DFT results

When Fm-3m YH2(111) on P63/mmc BN(0001) is calculated with r2SCAN+rVV10 with HSE06 band edges (remark: this method failed a lab check: a barrier's change between two metals on one substrate), the barrier height ΦBn is 1.31 eV and the barrier height ΦBp is 4.21 eV.
We ran r2SCAN with HSE06 band edges on a film of TiN on ZnS(001) (remark: this method failed a lab check: a barrier's change between two contacts on one III–V crystal; this method failed a lab check: a barrier's change between two nitrides or other such compounds on Si or Ge) and found that its barrier height ΦBn is 1.32 eV and its barrier height ΦBp is 2.04 eV.